Crystal; Symmetry; Theory; Result
Zr3Pt; Cmcm; PET-OMat-S (machine-learned potential); "unit cell volume (16 atoms) 342.2 Å³; volume per atom 21.39 Å³"
GaAuBa4; P4/mmm; MACE-MPA-0 (machine-learned potential); "unit cell volume (Z = 1) 259.6 Å³; volume per atom 43.27 Å³"
ZnAl2Se4; P-42m; PET-OMat-S (machine-learned potential); unit cell volume (Z = 1) 172.0 Å³
CuAu-ordered InCuS2; -; PBE; "unit cell volume 87.13 Å³; number of formula units Z 1"